lanthanum cobalt silicide (LaCo9Si4) in I4/mcm was studied in DFT (r2SCAN), where its conventional cell volume (56 atoms) equals 693.3 Å³.
Within CHGNet 0.3.0 (machine-learned potential), sodium lithium neptunium oxide (Na2Li2NpO5) in Cm is found to have a conventional cell volume of 245.1 Å³, a number of atoms in the cell of 20 and a volume per atom of 12.25 Å³.